{"compound": "orthorhombic TiVO4", "space_group": "Cmmm, orthorhombic", "method": "HSE06+D3(BJ)-ATM", "magnetic moment [μB per formula unit]": 1.00}
{"compound": "MnRu2", "space_group": "Cmcm", "method": "DFT-r2SCAN", "magnetic moment [μB per formula unit]": 0.00}
{"compound": "tetragonal PuIr2Si2", "space_group": "P4/nmm, tetragonal", "method": "DFT-PBEsol", "remark": "not the ground state", "magnetic moment [μB per formula unit]": 5.00}
{"compound": "cubic LiPtIn2", "space_group": "Fm-3m, cubic", "method": "r2SCAN+rVV10", "magnetic moment [μB per formula unit]": 0.00}
{"compound": "cubic Mg27Te17Se6S4", "space_group": "F-43m, cubic", "method": "r2SCAN+rVV10", "magnetic moment [μB per formula unit]": 0.00}
{"compound": "monoclinic CsMn3O6", "space_group": "C2, monoclinic", "method": "r2SCAN+U", "magnetic moment [μB per formula unit]": 0.00}
{"compound": "cubic MnFePtAl", "space_group": "F-43m, cubic", "method": "DFT-PBEsol", "magnetic moment [μB per formula unit]": 4.02}
{"compound": "rhombohedral Bi4Ni3Se3", "space_group": "R-3m, rhombohedral", "method": "DFT-r2SCAN", "magnetic moment [μB per formula unit]": 0.00}
{"compound": "BaMg2In2", "space_group": "I4/mmm", "method": "DFT-r2SCAN", "magnetic moment [μB per formula unit]": 0.00}
{"compound": "orthorhombic Ho6Ga2Al", "space_group": "Immm, orthorhombic", "method": "DFT-r2SCAN", "remark": "4f moments left out", "magnetic moment [μB per formula unit]": 0.00}
{"compound": "tetragonal TiSnO4", "space_group": "I41md, tetragonal", "method": "DFT-r2SCAN", "magnetic moment [μB per formula unit]": 0.00}
{"compound": "Li2MoO3", "space_group": "C2/m", "method": "DFT-r2SCAN", "magnetic moment [μB per formula unit]": 0.00}
{"compound": "tetragonal PdBeSi3", "space_group": "P-4m2, tetragonal", "method": "DFT-r2SCAN", "magnetic moment [μB per formula unit]": 0.00}
{"compound": "hexagonal RuOs", "space_group": "P-6m2, hexagonal", "method": "DFT-r2SCAN", "magnetic moment [μB per formula unit]": 0.00}
{"compound": "rhombohedral Ag3BiMg2O6", "space_group": "R-3c, rhombohedral", "method": "DFT-r2SCAN", "magnetic moment [μB per formula unit]": 0.00}
{"compound": "tetragonal LiBaAgS2", "space_group": "P4/nmm, tetragonal", "method": "DFT-HSE06", "magnetic moment [μB per formula unit]": 0.00}
{"compound": "MgGeP2", "space_group": "I-42d", "method": "r2SCAN+rVV10", "magnetic moment [μB per formula unit]": 0.00}
{"compound": "monoclinic HoNbO3", "space_group": "P21, monoclinic", "method": "r2SCAN+U", "remark": "4f moments left out", "magnetic moment [μB per formula unit]": 0.00}
{"compound": "orthorhombic Mn2FeGe3", "space_group": "Cmmm, orthorhombic", "method": "DFT-HSE06", "magnetic moment [μB per formula unit]": 9.77}
{"compound": "Rb2HgMnCl6", "space_group": "Fm-3m", "method": "r2SCAN+U+rVV10", "magnetic moment [μB per formula unit]": 0.00}
{"compound": "cubic HfW2O8", "space_group": "P213, cubic", "method": "r2SCAN+rVV10", "magnetic moment [μB per formula unit]": 0.00}
{"compound": "rhombohedral Al3As5O12", "space_group": "R3, rhombohedral", "method": "DFT-HSE06", "magnetic moment [μB per formula unit]": 0.00}
{"compound": "monoclinic MnNbPdSe4", "space_group": "Cm, monoclinic", "method": "DFT-r2SCAN", "magnetic moment [μB per formula unit]": 0.00}
{"compound": "tetragonal V3As2O9", "space_group": "P4bm, tetragonal", "method": "r2SCAN+U", "remark": "the magnetic order is undecided", "magnetic moment [μB per formula unit]": 1.00}